According to DFT-PBE, the aluminum tantalum oxide AlTaO4 (P2/c, no. 13) has a volume of the unit cell (Z = 2) of 123.8 Å³.
According to DFT-PBEsol, the potassium calcium hydride K2CaH4 (I4/mmm, no. 139) has a conventional cell volume of 264.4 Å³ and a number of formula units Z of 2.
According to PET-OMAD-S (machine-learned potential), InGaPSb (Pmm2, no. 25) has a conventional cell volume of 107.1 Å³, a number of atoms in the cell of 4 and a volume per atom of 26.79 Å³.
At the r2SCAN+rVV10 level, CsTi5Te8 (C2/m) shows a volume of the unit cell of 770.6 Å³ and a number of atoms in the cell of 28.
According to DFT-PBEsol, the cesium lithium hafnium selenide Cs2Li2HfSe4 (C222, no. 21) has a cell volume V (18 atoms) of 552.0 Å³.
According to PET-OMat (a learned potential that was trained on PBE), at its own relaxed structure and not DFT's, FeB-type MnB has a cell volume (Z = 4) of 67.04 Å³.
According to HSE06+D3(BJ), H2Cl3 (Fdd2, no. 43) (remark: doubtful: it relaxed to a cell whose proportions differ from the given one's by over 8%) has a cell volume V (Z = 8) of 765.4 Å³.
According to DFT-r2SCAN, the rubidium rhodium oxide Rb4RhO4 (I4/m, no. 87) has a unit cell volume of 376.4 Å³ and a number of formula units Z of 2.
According to DFT-r2SCAN, Sr2LaRuO6 (P-1) has a unit cell volume (10 atoms) of 147.7 Å³ and a volume per atom of 14.77 Å³.
At the PBE+U level, EuHo2SSe3 (Pnma, no. 62) shows a unit cell volume (28 atoms) of 741.4 Å³ and a volume per atom of 26.48 Å³.
At the r2SCAN+rVV10 level, the magnesium zinc oxide Mg3ZnO4 (Cmmm, no. 65) shows a unit-cell volume of 149.3 Å³ and a number of formula units Z of 2.
According to DFT-HSE06, the magnesium cobalt oxide Mg16Co3O19 (R-3, no. 148) has a conventional cell volume (hexagonal axes) of 2127 Å³, a number of atoms in the cell of 228 and a volume per atom of 9.330 Å³.
According to HSE06+D3, PICl6 (P-421m) has a cell volume V of 527.9 Å³ and a number of atoms in the cell of 16.
At the HISS level, MnPtCu2 (I4/mmm) shows a conventional cell volume (Z = 2) of 110.4 Å³.
At the r2SCAN+D4 level, S8O (P-1, no. 2) shows a conventional cell volume (18 atoms) of 447.1 Å³.
According to DFT-r2SCAN, CsCrCl3 (I4/mmm) has a volume of the conventional unit cell (Z = 4) of 1597 Å³ and a volume per atom of 79.84 Å³.
According to DFT-PBE, Al3InGa2Te4S4 (Pm, no. 6) has a volume of the unit cell of 364.9 Å³ and a number of atoms in the cell of 14.
At the rSCAN level, the zirconium antimonide Zr3Sb (Pm-3m, no. 221) shows a unit cell volume of 88.05 Å³ and a number of formula units Z of 1.
At the CHGNet 0.3.0 (machine-learned potential) level, Ge6SiC (P3m1, no. 156) (remark: doubtful: it relaxed to a cell whose proportions differ from the given one's by over 8%) shows a unit cell volume (Z = 1) of 155.9 Å³.
According to DFT-PBE, In2Sn2O7 (Fd-3m) has a volume of the unit cell (Z = 8) of 1118 Å³ and a volume per atom of 12.71 Å³.
According to DFT-HSE06, the gallium tin telluride Ga2SnTe (I-42d, no. 122) has a volume of the conventional unit cell (Z = 4) of 481.0 Å³ and a volume per atom of 30.06 Å³.
At the PBE+U level, Ba4Mn3F14 (P-62m) shows a volume of the unit cell (21 atoms) of 346.5 Å³.
At the DFT-PBEsol level, Hf6Sn3C4 (P-6m2) shows a unit cell volume (Z = 1) of 210.7 Å³ and a volume per atom of 16.21 Å³.
At the r2SCAN+D3(BJ)+SOC level, Ba2Nb5O9 (P4/mmm) shows a unit cell volume of 211.9 Å³, a number of atoms in the cell of 16 and a volume per atom of 13.24 Å³.
At the DFT-r2SCAN level, La8As4Sb3P (I4/mmm, no. 139) shows a unit-cell volume of 1011 Å³ and a number of formula units Z of 2.
At the DFT-r2SCAN level, the holmium yttrium nitride HoY4N5 (I4/mmm, no. 139) shows a unit cell volume of 291.8 Å³ and a number of formula units Z of 2.
At the DFT-r2SCAN level, CuIn2GeO6 (P-6m2) shows a unit cell volume (Z = 1) of 117.2 Å³ and a volume per atom of 11.72 Å³.
At the DFT-r2SCAN level, HoHg (Pm-3m) shows a conventional cell volume (Z = 1) of 49.48 Å³ and a volume per atom of 24.74 Å³.
According to DFT-r2SCAN, the lanthanum ruthenium silicide La2Ru3Si (R-3m, no. 166) has a unit-cell volume (hexagonal axes) of 331.9 Å³, a number of formula units Z of 3 and a volume per atom of 18.44 Å³.
At the PET-OMat (a learned potential that was trained on PBE), at its own relaxed structure and not DFT's level, B2 ErAu shows a unit cell volume of 45.34 Å³ and a number of atoms in the cell of 2.
According to DFT (LDA), Rb2SnH5F (I4mm, no. 107) has a unit cell volume of 279.1 Å³, a number of atoms in the cell of 18 and a volume per atom of 15.50 Å³.
According to r2SCAN+rVV10, SiGe (I-4m2) has a cell volume V of 67.45 Å³ and a number of formula units Z of 2.